Calculated properties

Formula  Symmetry  Theory  Unit cell volume [Å³]  Number of atoms in the cell  Volume per atom [Å³]
Sc5SbAs4  Immm  SevenNet-0 (machine-learned potential)  435.2  20  21.76